formula & space group & method & remark & total magnetic moment per formula unit [μB] \\
\hline
B$_2$GeOs$_4$ReTa$_2$ & P4/mbm & r2SCAN meta-GGA & - & 0.00 \\
CsLiSn$_2$ & Fd$\bar{3}$m & r²SCAN+rVV10 & - & 0.00 \\
Ir$_{15}$Li$_2$Mo$_3$ & Cmmm & DFT (PBEsol) & - & 0.00 \\
AlV$_4$W$_3$ & R3m & r2SCAN meta-GGA & - & 0.05 \\
potassium dimolybdate & P$\bar{1}$ & HSE06 hybrid DFT & - & 0.00 \\
AlInY & P6$_3$/mmc & r2SCAN meta-GGA & - & 0.00 \\
Mn$_2$MoS$_4$Se$_2$ & P3m1 & vdW-DF-cx & another spin order may be lower & 2.15 \\
FeK$_4$Te$_3$ & C2/m & r2SCAN meta-GGA & - & 0.00 \\
MgSn2CoO4 & Pm & optB88-vdW & - & 0.00 \\
CoFe & R-3m & r2SCAN meta-GGA & - & 0.00 \\
MoTi$_2$ & P6/mmm & r2SCAN meta-GGA & - & 0.00 \\
tetraindium triselenide & Pnnm & r2SCAN meta-GGA & - & 0.00 \\
MnNaP & P4/nmm & DFT (PBE) & other calculations of this phase find no net moment & 1.29 \\
InTi$_6$Zn & P$\bar{6}$m2 & r2SCAN meta-GGA & - & 0.00 \\
IrLi$_3$ & Fm$\bar{3}$m & r2SCAN meta-GGA & - & 0.00 \\
CrFe$_5$Pd$_2$ & I4/mmm & r2SCAN meta-GGA & doubtful: the cells may be in different spin or electronic states, so their differences needn't come from the stated change; another spin order may be lower & 18.88 \\
F$_{10}$Mn$_3$Pd$_2$ & P$\bar{4}$2$_1$m & r²SCAN+U & - & 0.00 \\
CoFe$_5$MnPt & Amm2 & GAM & another spin order may be lower & 20.10 \\
L10 CoPt & - & r2SCAN meta-GGA & - & 2.45 \\
Ag2Mg5Cd3I18 & C2 & r²SCAN+rVV10 & - & 0.00 \\
H$_5$K$_2$Pt & P4/mmm & r²SCAN+rVV10 & - & 0.00 \\
BiF$_4$InO & P2$_1$/c & r²SCAN+rVV10 & - & 0.00 \\
Al$_2$Ga$_2$Mn$_3$O$_{12}$Y & C2/m & HSE06 hybrid DFT & not the ground state & 12.0 \\
B$_2$CrFe & Pmc2$_1$ & DFT (PBEsol) & - & 1.88 \\